| Crystal | Symmetry | Theory | Electron band mass [m_0] |
|---|---|---|---|
| CaTi2F10 | C2 | r2SCAN meta-GGA | 14.00 |